Computed values

[DFT (PBEsol)] orthorhombic NbCr5 (space group Cmmm, orthorhombic): unit cell volume (12 atoms) = 146.8 Å³